First-principles data

crystal & symmetry & system & method & median heat-carrier MFP [nm] & median speed of heat-carrying phonons [km/s] & median relaxation time of heat-carrying phonons [ps] \\
\hline
Mg$_{2}$GeSiN$_{4}$ & Pmn2$_{1}$ & 300 K & DFT-r2SCAN & 250 & 4.9 & 47 \\
octalithium silicate & P6$_{3}$cm & 300 K & DFT-r2SCAN & 31 & 5.1 & 5.8 \\
silver gold aluminum telluride (AgAuAl$_{2}$Te$_{4}$) & I-4 & 300 K & r2SCAN+rVV10 & 5.9 & 1.3 & 5.4 \\
Ba$_{2}$GaSbS$_{5}$ & Pnma & 600 K & r2SCAN+rVV10 & 15 & 2.0 & 6.2 \\
CaAu$_{2}$(SO$_{4}$)$_{4}$ & C2/m & 600 K & DFT-r2SCAN & 4.6 & 2.1 & 2.2 \\
Ca2YBiO6 & R3 & at 300 K & DFT-r2SCAN & 69 & 3.1 & 21 \\
Cu$_{4}$NiSi$_{2}$S$_{7}$ & P1 & 300 K & DFT-r2SCAN & 160 & 3.3 & 43 \\
calcium tin oxide (Ca$_{3}$Sn$_{2}$O$_{7}$) & Cmc2$_{1}$ & 300 K & DFT-r2SCAN & 42 & 3.3 & 11 \\